Q: What does r²SCAN with HSE06 band edges give for Li_{Mg} in triclinic MgGe2O5 (space group P-1) (remark: further charges may be stable)?
A: The (0/1-) acceptor level above the valence band is 1.42 eV and the (0/1-) acceptor level below the conduction band is 3.24 eV.